{"compound": "Ac1 Bi1 Br1", "space_group": "Cmcm", "system": "wavelength: 633, thickness: 10", "method": "r2SCAN meta-GGA", "chroma C*": 8, "solar-weighted absorptance of a planar surface [%]": 61, "light transmittance τ_v of a layer of thickness 10 nm under daylight illumination [%]": 65, "width of the spectral range with hyperbolic behavior [eV]": 1.55, "reflectance difference between polarizations at 633 nm [points]": 27}
{"compound": "Ge4 Ti1 V1", "space_group": "F222", "method": "DFT (PBEsol)", "E_f [eV/atom]": -0.38}
{"compound": "CaSi(OH)6", "space_group": "R3", "system": "compare: mixture", "method": "RPBE", "volume V from the Hammer–Hansen–Nørskov functional (RPBE) [Å³ per atom]": 9.47, "energy of formation E_f at the RPBE level [eV/atom]": -1.514}
{"compound": "Na1 O2 Ta1", "space_group": "P6₃/mmc", "method": "r2SCAN meta-GGA", "conduction-band effective mass [m₀]": 1.34}